1. orthorhombic PtRhNiTi (space group Pmmm): DFT (r2SCAN) magnetisation 0.15 T, spin polarisation at Fermi level -58 %
2. monoclinic Cr2Tl3SbSe6 (space group C2/m): r²SCAN+rVV10 magnetisation 0.24 T, spin polarisation at Fermi level 100 %
3. monoclinic RhCuBa2O6 (space group C2/m): DFT (r2SCAN) magnetisation 0.35 T, spin polarisation at Fermi level -100 %
4. hexagonal GaY6Sb2 (space group P-62m): r²SCAN+rVV10 magnetisation 0.28 T, spin polarisation at Fermi level -58 %
5. cubic IrNi3 (space group Pm-3m): DFT (r2SCAN) magnetisation 0.83 T, spin polarisation at Fermi level -60 %
6. tetragonal FeMnTi2 (space group P4/mmm): DFT (r2SCAN) magnetisation 0.15 T, spin polarisation at Fermi level -69 %
7. monoclinic WRb2F7 (space group C2/c): r²SCAN+U magnetisation 0.069 T
8. KHg2RuBr8 (space group P-1): r²SCAN+rVV10 magnetisation 0.033 T
9. triclinic C4H8CoO7 (space group P-1): r²SCAN+U+rVV10 magnetisation 0.19 T
10. monoclinic EuGe2I6 (space group C2/m): r²SCAN+rVV10 magnetisation 0.24 T
11. trigonal HgBaLiF6 (space group P312): DFT (r2SCAN) magnetisation 0.079 T, spin polarisation at Fermi level -100 %
12. Na6FeF8 (space group Immm): r²SCAN+U magnetisation 0.24 T